Computed values

| Formula | Symmetry | Method | Result |
|---|---|---|---|
| Fe3(PO4)2·8H2O | C2/m | r²SCAN+U+rVV10 | cell volume 596.4 Å³; number of atoms in the cell 74 |
| LiFeW2O8 | C2/c | r²SCAN+U | cell volume 521.8 Å³; number of atoms in the cell 48 |
| bismuth-IV | Cmce, #64 | GGA-PBEsol | cell volume (16 atoms) 493.6 Å³; volume per atom 30.85 Å³ |
| trigonal Cs2LiFeF6 | P-3m1, #164 | PBE+U | cell volume (10 atoms) 183.1 Å³ |
| tetragonal In2AlN2Sb | I-4m2, #119 | PET-MAD-S 1.6 (machine-learned potential) | cell volume 219.6 Å³; number of atoms in the cell 12 |
| Ni2AgAl4 | I4mm | GGA-PBEsol | cell volume (Z = 2) 191.6 Å³ |
| full-Heusler Ni2HfSn | Fm-3m | GGA-PBEsol | cell volume (16 atoms) 238.2 Å³ |
| NaCl-type potassium bromide | - | r²SCAN | cell volume 288.6 Å³; number of atoms in the cell 8 |